DFT results

Cr5 In1 S8 (space group P1, no. 1) by r2SCAN -> B/G 1.57, longitudinal speed of sound 5.21 km s⁻¹, shear wave velocity 3.06 km s⁻¹, Debye-averaged speed of sound 3.39 km s⁻¹, Debye temperature T$_{D}$ 382 K, amorphous limit of the lattice thermal conductivity 0.90 W m-1 K-1
Al2 Ba1 Ga1 Zn1 (space group I4mm, no. 107) by r2SCAN -> optical dielectric constant (real part, 633 nm) 6.1, imaginary part of the dielectric function at 633 nm 27
Ti2NbSi (space group P42/n) by PBEsol -> enthalpy of formation -0.52 eV per atom
Mn1 Ni1 Pt1 Zn1 (space group I$\bar{4}$m2, no. 119) by r2SCAN -> absorptive part ε$_{2}$ of the interband dielectric function averaged from 800 to 2500 nm 45
NiInSb (space group F-43m) by r2SCAN -> minimum nickel–indium bond distance d$_{min}$ 2.69 angstrom, minimum nickel–antimony bond distance d$_{min}$ 2.69 angstrom
Ba6 H1 O1 Rb2 Sb5 (space group I4/mcm, no. 140), at 300 K by r²SCAN+rVV10 -> lattice thermal conductivity along the a axis 1.0 W m-1 K-1, b-direction phonon thermal conductivity k$_{ph}$ 1.0 W m-1 K-1, lattice part of the thermal conductivity along c 0.69 W m-1 K-1
F12 Ni1 V2 (space group P$\bar{1}$, no. 2) by r²SCAN+U+rVV10 -> elastic modulus c$_{44}$ 20.9 GPa, elastic modulus c$_{55}$ 20.3 GPa, elastic modulus c$_{66}$ 21.4 GPa, elastic modulus c$_{14}$ -4.1 GPa, elastic modulus c$_{15}$ -2.9 GPa, elastic modulus c$_{16}$ -0.9 GPa
Bi2 Cs2 Hg1 K2 (space group R$\bar{3}$m, no. 166) by r²SCAN+rVV10 -> m$_{e}$* (DOS) 0.26 mₑ, effective density of states for electrons at T = 300 K 3.4e+18 cm⁻³, energy separation to the next conduction band 1.43 eV, hole mass 1.4 mₑ, valence-band density-of-states effective mass 3.6 mₑ, valence-band effective DOS at 300 K 1.7e+20 cm⁻³
iridium(111)/SrZn$_{2}$As$_{2}$(0001) junction by r²SCAN+rVV10 -> closest atomic contact across the interface 2.46 angstrom, interfacial dipole energy 1.55 eV
spinel cadmium ferrite by r²SCAN+U -> Cd-projected mean phonon frequency 134 1/cm, Fe-projected mean phonon frequency 235 1/cm, O-projected mean phonon frequency 423 1/cm
C$_{16}$H$_{13}$BrN$_{2}$O$_{4}$S (space group P$\bar{1}$, no. 2) by r²SCAN+rVV10 -> avg. Bader charge (C) 0.36 e, avg. Bader charge (H) 0.11 e, avg. Bader charge (O) -1.19 e, avg. Bader charge (N) -1.31 e, avg. Bader charge (S) 0.33 e, avg. Bader charge (Br) -0.08 e
Sn1 Ta1 Zr1 (space group P4/nmm, no. 129) by r2SCAN -> Zr 4d partial density of states at the Fermi level per eV per Zr atom 0.64, Ta 5d partial density of states at the Fermi level per eV per Ta atom 0.60, Sn 5s partial density of states at the Fermi level per eV per Sn atom 0.004, Sn 5p partial density of states at the Fermi level per eV per Sn atom 0.062
Br3 Cs1 In1 (space group P$\bar{1}$, no. 2) by r²SCAN+rVV10 -> volume per atom 41.0 Å³/atom
Al5 Cu2 (space group R$\bar{3}$m, no. 166) by PBEsol -> volume per atom 14.6 Å³/atom
N2 O1 Ti2 (space group P1, no. 1) by r2SCAN -> m$_{e}$* 1.00 mₑ
Ag1 F6 V1 (space group R$\bar{3}$, no. 148) by r2SCAN -> m$_{e}$* 10.00 mₑ
C$_{21}$H$_{17}$N (space group P$\bar{1}$, no. 2) by r²SCAN+SOC -> valence-band spin splitting 0.00 meV, linear-in-k valence-band spin-splitting parameter 0.00 eV Å, conduction-electron spin splitting 0.00 meV, spin-splitting parameter α of the conduction band 0.00 eV Å
Ir3 Si1 (space group I4/mcm, no. 140), Ir-site Cd (CdIr) (12-fold site), 4.17% Cd by r2SCAN -> N(E) within ~0.4 eV of E$_{F}$ 0.480 states/eV per atom
K2Mn3Cl8 (space group C2/m), at 300 K by r²SCAN+U+rVV10 -> frequency at which the normalised accumulated lattice thermal conductivity reaches 50% 33 1/cm, frequency at which the normalised accumulated lattice thermal conductivity reaches 90% 95 1/cm
Sm2O3 (space group C2/m) by r²SCANh (remark: 4f moments left out) -> total magnetic moment per atom 0.00 Bohr magnetons per atom
stannite-type Cu$_{2}$HgGeTe$_{4}$, temperature: 300 by Boltzmann equation in the hybrid HSE06 (remark: k-mesh untested) -> average κ$_{L}$ at 300 K (HSE06, BTE) 2.67 W m-1 K-1, LTC in the most thermally resistive direction at 300 K from the phonon Boltzmann equation at the HSE06 level 2.29 W m-1 K-1, κ$_{ph}$ anisotropy ratio (max/min, 300 K, HSE06-BTE) 1.25
C$_{7}$H$_{4}$BrF$_{2}$NO (space group P2$_{1}$2$_{1}$2$_{1}$, no. 19) by r²SCAN+rVV10 -> hole effective mass along c 4.5 mₑ, hole effective mass along a 28 mₑ, b-axis hole effective mass 49 mₑ
F2 Na1 O2 Ru1 (space group P2$_{1}$/c, no. 14) by HSE06 -> calculated smallest direct band-gap energy E$_{g}$,dir 1.92 eV
Ga4 La1 Rh1 Ru2 (space group R$\bar{3}$m, no. 166) by r2SCAN -> absorptive part ε$_{2}$ of the interband dielectric function averaged from 800 to 2500 nm 30